Simulation summary

formula	space group	theory	energy above hull [meV/atom]	cohesive energy [eV/atom]	density [g/cm³]	formation energy with spin-orbit coupling [eV/atom]
Na2OsCdH6	No. 164	r²SCAN	33	2.76	4.51	-0.220
AgBi2S3Cl	P21/m	r²SCAN	0.0	3.04	6.59	-0.434